With PET-OMat-S (machine-learned potential), we obtain for Ag2Rh3Zn in P4/mmm, no. 123 a volume of the unit cell (Z = 1) of 91.40 Å³ and a volume per atom of 15.23 Å³. Calculations on Al2PAs in P2_1/m, no. 11 with r2SCAN yield a volume of the unit cell of 179.6 Å³ and a number of atoms in the cell of 8.